First-principles data

According to r2SCAN, TaRhSi (space group Pnma, orthorhombic) has an adsorption energy of H2O by r2SCAN of -1.13 eV, an adsorption energy of NH3 by r2SCAN of -1.49 eV and an adsorption energy of H2O less that of NH3 by r2SCAN of 0.36 eV.